DFT results

Task: estimate the HSE06@PBE result for BAlN2 (Pca21).
Answer: computed smallest direct gap 6.032 eV

Q: What does r²SCAN give for the (001) surface of tetragonal La2Au4GeSi3 (P-4m2, #115) (terminated by a half-occupied layer of Au over Si)?
A: The tensile surface stress averaged over directions is 0.0 N/m.

Q: What does r²SCAN+rVV10 give for the rock-salt NbN(100)/TiPtSn(100) interface (remark: this method failed a lab check: work of separation)?
A: The work of separation is 1.86 J/m².

Task: estimate the BLYP result for Ba4SnH10 (I4/m) (remark: doubtful: it includes the strain energy of another functional's geometry).
Answer: formation energy -0.4 eV/atom

Q: What does r²SCAN+U give for SrFeIrO6 (P312)?
A: The formation energy is -1.6 eV/atom.

Task: estimate the DFT-LDA result for trigonal InAl2PSb2 (P3m1, #156).
Answer: density of states within about 0.2 eV of the Fermi level 0.047 states/eV per atom

Q: What does r²SCAN give for Ti3MoZn2 (P4/mmm)?
A: The interband ε2 (0.5 eV) is 56, the interband ε2 (0.75 eV) is 34, the interband ε2 (1 eV) is 26, the interband ε2 (1.25 eV) is 23, the interband ε2 (1.5 eV) is 25 and the interband ε2 (2 eV) is 23.

Task: estimate the rVV10 result for In2TiH6 (C2/m) (remark: doubtful).
Answer: lowest optical phonon at the zone centre (negative if imaginary) -187.6 cm⁻¹

Q: What does r²SCAN+rVV10 give for the ZnGa2O4(100)/Ge(100) interface?
A: The shortest distance across is 1.75 Å and the interface dipole is 1.06 eV.

Task: estimate the r²SCAN+rVV10 with HSE06 band edges result for GaAs(110) with a ZnGa2O4(110) overlayer.
Answer: valence offset (film less substrate) -3.28 eV and conduction offset (film less substrate) -0.16 eV

Task: estimate the r²SCAN result for monoclinic Co3Ir2 (C2/m, #12).
Answer: interband ε2 (3 eV) 20 and interband ε2 (5 eV) 7.0

Task: estimate the r²SCAN result for Sc3CoBi (P21/m).
Answer: plasma frequency 1.50 eV, rms Fermi velocity 1.72 ×10⁵ m/s, resistivity times mean free path 39.8 ×10⁻¹⁶ Ω m², lowest plasma frequency 1.16 eV, highest plasma frequency 1.81 eV and resistivity times mean free path along best axis 27.9 ×10⁻¹⁶ Ω m²

Q: What does r²SCAN give for tetragonal MnRh4Al5 (P4/mmm, #123)?
A: The resistivity times mean free path along worst axis is 24.8 ×10⁻¹⁶ Ω m² and the spin polarisation of current is 17 %.

Q: What does r²SCAN+rVV10 shifted to the HSE06 gap give for monoclinic CrAt2 (C2/m, #12)?
A: The computed onset above band gap is 0.17 eV, the onset of direct absorption at 10 per μm is 2.15 eV and the efficiency of an ideal solar cell 0.5 μm thick by direct absorption is 18.4 %.

Task: estimate the r²SCAN result for rhombohedral Ni3Au2Ga2 (R-3m, #166).
Answer: states at the Fermi level per eV per atom of its element (Ni 3d) 0.67, states at the Fermi level per eV per atom of its element (Au 5d) 0.13, states at the Fermi level per eV per atom of its element (Ga 4s) 0.088 and states at the Fermi level per eV per atom of its element (Ga 4p) 0.37

Q: What does r²SCAN give for triclinic Na2HgCl3I (P1, #1) (cell parameters taken from Ag2HgCl3I)?
A: The lowest optical phonon at the zone centre (negative if imaginary) is 19.60 cm⁻¹, the mean electronic relative permittivity is 2.923 and the long-wavelength refractive index (mean over directions) is 1.710.

Task: estimate the r²SCAN+rVV10 result for rhombohedral Pt2Te2Se (R-3m, #166).
Answer: interband ε2 (0.5 eV) 47, interband ε2 (0.75 eV) 57, interband ε2 (1 eV) 48, interband ε2 (1.25 eV) 47, interband ε2 (1.5 eV) 39 and interband ε2 (2 eV) 23

Q: What does Boltzmann equation in PET-MAD, on a structure that the potential relaxed and DFT didn't give for trigonal NaCuCo2O4 (P-3m1, #164) (temperature: 300)?
A: The share of the lattice thermal conductivity that is tunnelling between modes at 300 K by the Boltzmann equation in a learned potential is 0.00 %, the share of the heat-carrying phonons' scattering that is by four-phonon collisions at 300 K by the Boltzmann equation in a learned potential is 6.0 %, the free path beyond which half of the heat is carried at 300 K by the Boltzmann equation in a learned potential is 68.2 nm, the lattice thermal conductivity along a at 300 K by the Boltzmann equation in a learned potential is 65.16 W/(m K), the lattice thermal conductivity along b at 300 K by the Boltzmann equation in a learned potential is 65.16 W/(m K) and the lattice thermal conductivity along c at 300 K by the Boltzmann equation in a learned potential is 16.42 W/(m K).

Q: What does r²SCAN give for tetragonal Ta3WMo2 (P4/mmm, #123)?
A: The plasma frequency is 7.44 eV, the rms Fermi velocity is 7.28 ×10⁵ m/s, the resistivity times mean free path is 7.30 ×10⁻¹⁶ Ω m², the lowest plasma frequency is 6.76 eV, the highest plasma frequency is 7.76 eV and the resistivity times mean free path along best axis is 6.70 ×10⁻¹⁶ Ω m².

Q: What does r²SCAN+rVV10 give for tetragonal NaLiAl2Te4 (I-4, #82)?
A: The rms displacement along one axis at 298 K (Na) is 0.227 Å, the rms displacement along one axis at 298 K (Li) is 0.197 Å, the rms displacement along one axis at 298 K (Al) is 0.139 Å and the rms displacement along one axis at 298 K (Te) is 0.155 Å.

Q: What does r²SCAN give for rhombohedral Mg2HfTiO6 (R3, #146)?
A: The net magnetic moment is 0.0 μB/atom.

Task: estimate the GGA-PBEsol result for a neutral vacant Y site (site 1 of 2) in monoclinic Y6InTe5 (C2/m, #12) (calculated in a cell of 36 atoms).
Answer: density of states within about 0.4 eV of the Fermi level 0.391 states/eV per atom

Q: What does r²SCAN give for hexagonal Nb4SnB2As (P-6m2, #187)?
A: The computed band gap is 0.0 eV.

Q: What does r²SCAN give for Sr2InReN4 (P-1)?
A: The bulk modulus is 61 GPa.